Calculated properties

Q: What does r2SCAN+D3(BJ) give for Ta incorporated on the Zr sublattice (Ta<sub>Zr</sub>) in Hf<sub>2</sub>ZrS<sub>2</sub>Se<sub>4</sub> (P-3m1, trigonal) (1 out of 4) (remark: doubtful: the moment doesn't fit the electron count, so bands are partly filled on this k-mesh)?
A: The computed E<sub>gap</sub> (HOMO-LUMO) is 0.000 eV.

Task: estimate the LAK result for Al incorporated on the Ge sublattice (Al<sub>Ge</sub>) in ordered Sn<sub>0.25</sub>Ge<sub>0.75</sub>Te (R3m, rhombohedral) (1 out of 12).
Answer: computed E<sub>gap</sub> (HOMO-LUMO) 0.000 eV

Task: estimate the HSE06 result for TaNb5P6 (C2).
Answer: computed E<sub>gap</sub> (HOMO-LUMO) 0.102 eV

Q: What does HISS give for N incorporated on the O sublattice (N<sub>O</sub>) (site 1 of 3) in FeSeO<sub>4</sub> (Pmn2<sub>1</sub>, orthorhombic) (12.5% N substitution) (remark: not the ground state)?
A: The computed E<sub>gap</sub> (HOMO-LUMO) is 3.221 eV, the total spin moment per cell is 9 μB and the maximum spin magnetic moment on a single atom is 4.042 μB.

Q: What does HSE06 give for a neutral Si vacancy (next to 4 Si) in Ge5Si5C2 (P3m1) (36-atom cell)?
A: The computed E<sub>gap</sub> (HOMO-LUMO) is 0.000 eV.

Task: estimate the HSE06 result for a neutral Sb monovacancy (V<sub>Sb</sub>) (site 2 of 4) in Ge<sub>2</sub>Sb<sub>4</sub>STe<sub>7</sub> (Cm, monoclinic) (supercell size: 42 atoms).
Answer: computed E<sub>gap</sub> (HOMO-LUMO) 0.000 eV

Q: What does HSE06 give for In<sub>2</sub>CrAlO<sub>6</sub> (indium chromium aluminum oxide) (R3, rhombohedral)?
A: The computed E<sub>gap</sub> (HOMO-LUMO) is 3.505 eV and the maximum spin magnetic moment on a single atom is 2.604 μB.

Task: estimate the vdW-DF2 result for a neutral Sn vacancy (next to 2 S and 4 Se) in Sn2SSe3 (Pmn21) (24-atom cell).
Answer: computed E<sub>gap</sub> (HOMO-LUMO) 0.000 eV